Calculated properties

Sc2S3 [C2/m], Al on Sc's site, site 2a at 0 0 0, in the growth that favours it most
functional: r²SCAN with HSE06 band edges
defect formation energy ΔHD,q (q = +2, EF = EV): 1.07 eV
defect formation energy ΔHD,q (q = 0, EF = EV): 0.38 eV

GaLu₅S₉ [P-1], silicon substitutional on gallium, in the growth limit that most favours this defect
functional: r²SCAN with HSE06 band edges
defect formation energy ΔHD,q (q = +1, EF = EV): -1.40 eV
defect formation energy ΔHD,q (q = 0, EF = EV): 1.31 eV
defect formation energy ΔHD,q (q = -1, EF = EV): 4.34 eV